DFT results

B₃HoLi₆O₉ (#14) was studied in r2SCAN, where its elastic constant (C46) equals 7.9 GPa.

SrCaAuSb (strontium calcium gold antimonide) (#216) was studied in r2SCAN+rVV10 and r2SCAN, where its elastic constant (C11) equals 98.2 GPa, its elastic constant (C12) equals 21.1 GPa and its elastic constant (C44) equals 18.1 GPa.

Be₄O₇Te (#216) was studied in r2SCAN, where its elastic constant (C11) equals 319 GPa, its elastic constant (C12) equals 143 GPa and its elastic constant (C44) equals 152 GPa.

Within r2SCAN, SrAl2O4 (P21) is found to have an elastic constant (C46) of 2.7 GPa.

Within r2SCAN, ScTaC (scandium tantalum carbide) (#59) is found to have an elastic constant (C11) of 290 GPa, an elastic constant (C12) of 85.3 GPa, an elastic constant (C13) of 67.6 GPa, an elastic constant (C22) of 471 GPa, an elastic constant (C23) of 68.3 GPa and an elastic constant (C33) of 148 GPa.

Sr₂InIrO₆ (strontium indium iridium oxide) (#12) was studied in r2SCAN, where its elastic constant (C11) equals 252 GPa, its elastic constant (C12) equals 95.5 GPa, its elastic constant (C13) equals 137 GPa, its elastic constant (C22) equals 239 GPa, its elastic constant (C23) equals 118 GPa and its elastic constant (C33) equals 241 GPa.

Within r2SCAN, La3Au4Zn7 (C2/m) is found to have an elastic constant (C11) of 135 GPa, an elastic constant (C12) of 62.8 GPa, an elastic constant (C13) of 59.5 GPa, an elastic constant (C22) of 139 GPa, an elastic constant (C23) of 77.0 GPa and an elastic constant (C33) of 117 GPa.

Within r2SCAN, LaCoAuGe₂ (lanthanum cobalt gold germanide) (#119) is found to have an elastic constant (C11) of 175 GPa, an elastic constant (C12) of 51.7 GPa, an elastic constant (C13) of 76.9 GPa, an elastic constant (C33) of 173 GPa, an elastic constant (C44) of 71.9 GPa and an elastic constant (C66) of 51.4 GPa.